tetragonal Al2 Au1 Ti3 (P4/mmm, tetragonal) was studied in EAM (force field), where its unit cell volume equals 106.2 Å³ and its number of atoms in the cell equals 6.
Sc6InN7 (Immm) was studied in SevenNet-0+D3(BJ) (machine-learned potential), where its volume of the unit cell equals 317.9 Å³ and its number of formula units Z equals 2.
Within r2SCAN, rhombohedral Ga1 In4 P1 Sb4 (R3m, rhombohedral) is found to have a volume of the unit cell (hexagonal axes) of 959.5 Å³ and a number of formula units Z of 3.
Within r2SCAN, trigonal B9 Os1 Re3 Ru2 (P3m1, trigonal) is found to have a unit-cell volume of 285.3 Å³ and a number of formula units Z of 2.
Within PBEsol, monoclinic Ge1 Ni3 Pt1 Si3 (Pm, monoclinic) is found to have a unit cell volume (8 atoms) of 103.5 Å³.
Cu2Al (C2/m) was studied in r2SCAN, where its unit cell volume (12 atoms) equals 149.6 Å³.
triclinic Mo1 Ni10 V1 (P-1, triclinic) was studied in PBEsol, where its unit-cell volume (12 atoms) equals 130.3 Å³.
triclinic C18H15ClN4O2 (P-1, triclinic) was studied in r2SCAN+rVV10, where its volume of the unit cell (Z = 2) equals 770.4 Å³.
Within SevenNet-l3i5 (machine-learned potential), trigonal Ag1 Al3 Ni1 (P3m1, trigonal) is found to have a unit-cell volume of 79.00 Å³, a number of atoms in the cell of 5 and a volume per atom of 15.80 Å³.
tetragonal germanium(IV) sulfide (I-42d, tetragonal) was studied in r2SCAN+rVV10, where its unit cell volume equals 279.7 Å³ and its number of atoms in the cell equals 12.
Within r2SCAN, Y3Sc2Al3O12 garnet is found to have a unit cell volume (160 atoms) of 1875 Å³.
Within HSE06+D3, monoclinic Hf4 S10 Sn1 (C2/m, monoclinic) is found to have a unit cell volume (30 atoms) of 689.2 Å³ and a volume per atom of 22.97 Å³.
Within r2SCAN, orthorhombic Co5 Ir1 Ta2 (Amm2, orthorhombic) is found to have a cell volume of 196.6 Å³ and a number of formula units Z of 2.
Within PBEsol, monoclinic Ag2 H2 O1 S1 (Pm, monoclinic) is found to have a volume of the conventional unit cell (6 atoms) of 82.93 Å³.
orthorhombic ordered GaSbP1.25As0.75 (Pmm2, orthorhombic) was studied in WC, where its conventional cell volume equals 351.4 Å³ and its number of atoms in the cell equals 16.
tetragonal Ca5 Mg1 (P4/mmm, tetragonal) was studied in r2SCAN, where its cell volume equals 235.9 Å³, its number of formula units Z equals 1 and its volume per atom equals 39.32 Å³.
Within PET-OMat-S+D3(BJ) (machine-learned potential), monoclinic indium monotelluride (C2/m, monoclinic) is found to have a unit cell volume (Z = 4) of 243.8 Å³.
cubic Al1 Fe2 Mn1 (Fm-3m, cubic) was studied in r2SCAN, where its unit cell volume equals 198.9 Å³ and its number of atoms in the cell equals 16.
Within SevenNet-l3i5 (machine-learned potential), tetragonal Hf1 Nb1 O6 Sr2 (P4/mmm, tetragonal) is found to have a cell volume V (10 atoms) of 139.9 Å³.
monoclinic Nb2 Pt1 Ta2 (Cm, monoclinic) was studied in HSE12s, where its unit-cell volume (Z = 2) equals 172.7 Å³.
trigonal Be1 Cd3 S3 Te1 (P3m1, trigonal) was studied in r2SCAN, where its volume of the unit cell equals 198.8 Å³ and its number of atoms in the cell equals 8.
triclinic Br4 F10 H4 Si3 Y4 (P-1, triclinic) was studied in r2SCAN, where its unit-cell volume (Z = 2) equals 905.0 Å³.
Within PBEsol, cubic carbon (Fd-3m, cubic) is found to have a volume of the unit cell (8 atoms) of 44.99 Å³.
Within SevenNet-0 (machine-learned potential), tetragonal Al1 O1 Sc2 Ti1 (P4/mmm, tetragonal) (remark: doubtful: it relaxed to a cell whose proportions differ from the given one's by over 8%) is found to have a cell volume V of 79.96 Å³ and a number of formula units Z of 1.
orthorhombic Ga2 Mg1 N4 Pb1 (Pmm2, orthorhombic) was studied in PET-MAD-S 1.6 (machine-learned potential), where its cell volume V (8 atoms) equals 106.1 Å³.
Within LDA, CuIn3P2Te2 (P-4m2) is found to have a volume of the unit cell (8 atoms) of 215.7 Å³ and a volume per atom of 26.97 Å³.
body-centered cubic molybdenum was studied in PBE, where its unit cell volume equals 31.54 Å³, its number of atoms in the cell equals 2 and its volume per atom equals 15.77 Å³.
pyrochlore Lu2Ge2O7 (Fd-3m) was studied in HSE06, where its unit-cell volume (Z = 8) equals 946.0 Å³.
Within r2SCAN, trigonal Ba4 Ir2 O9 (P-3m1, trigonal) is found to have a unit cell volume of 238.7 Å³, a number of formula units Z of 1 and a volume per atom of 15.91 Å³.
orthorhombic Ag2 Ni1 Zn3 (Cmmm, orthorhombic) was studied in r2SCAN, where its unit cell volume (24 atoms) equals 341.0 Å³ and its volume per atom equals 14.21 Å³.
BiAlPAs (Pmm2) was studied in SevenNet-0 (machine-learned potential), where its unit cell volume (Z = 1) equals 109.7 Å³.
L12 lanthanum tristannide was studied in WC, where its unit cell volume (Z = 1) equals 107.9 Å³ and its volume per atom equals 26.97 Å³.